Computed values

Compound, Symmetry, Case, experiment, Theory, Remark, Result
BaGaSnH, P3m1, "tin vacancy, at the chemical potentials of the host's decomposition phases", -, r2SCAN with HSE06 band edges, -, ΔE_f(q = -2) with the Fermi energy at the VBM 3.00 eV
Ti2MoSi, P42/mmc, -, -, PBEsol, -, lowest zone-center optical phonon frequency (negative if imaginary) 133.8 cm^-1
C4H12AlLi, P21/c, -, -, HSE06, -, calculated energy gap 5.85 eV
HfAl2F8, C2/m, -, -, HSE06, -, a-axis lattice constant 8.414 Å; unit cell dimension b 6.839 Å; c 5.175 Å; density 4.288 g cm⁻³; average nearest-neighbor distance 1.919 Å; lattice angle β of the conventional cell 90.36 deg
CO2, R-3c, -, -, r2SCAN+rVV10 shifted to the HSE06 gap, -, absorption threshold for vertical transitions at α = 1 μm⁻¹ 9.39 eV; calculated excess of the optical onset over the energy gap 0.89 eV; absorption threshold for vertical transitions at α = 10 μm⁻¹ 9.76 eV; coefficient of direct absorption for 589 nm light 0.00 per μm; theoretical maximum power conversion efficiency of a 0.5 μm thick solar cell from direct absorption 0.0 %
LaCuNb2O7Cl, P4/mmm, -, -, r2SCAN, -, hole eff. mass (ab plane) 0.82 m0
Ca4PdGa3(010) surface, Pmm2, Ca2PdGa termination above Ca2Ga2, -, r2SCAN, -, vacuum work function 3.14 eV
SrCaHf2O6, Pmc21, -, -, r2SCAN shifted to the HSE06 gap, -, refractive index n (λ → ∞) 1.95; clamped-ion dielectric permittivity ε(∞) 3.82; refractive index at 589 nm 1.98; birefringence Δn at long wavelengths 0.012; birefringence (λ = 589 nm) 0.013; V_d 45
BeY3CrS7, P63, -, -, MGGAC, not the ground state, maximum local spin moment 2.964 Bohr magnetons
Ga7Al, Fm-3m, -, -, r2SCAN, -, "real part of the relative permittivity at 633 nm -63; optical dielectric constant (imaginary part, 633 nm) 15"
thortveitite (Sc2Si2O7), C2/m, "ε_[001] = +1%, uniaxial", "unstrained Sc2Si2O7 (thortveitite, C2/m): refractive index = 1.809 (single crystal, at 589 nm, greatest principal value)", r2SCAN+D3(BJ)-ATM, -, lowest zone-center optical phonon frequency (negative if imaginary) 139.6 cm^-1; average high-frequency dielectric constant 3.334; orientationally averaged refractive index in the long-wavelength limit 1.826
Ba2HfSeS3, Immm, -, -, r2SCAN+rVV10, -, mean net atomic charge of Ba from Bader analysis 1.52 e; mean net atomic charge of Hf from Bader analysis 2.20 e; mean net atomic charge of Se from Bader analysis -1.23 e; mean net atomic charge of S from Bader analysis -1.34 e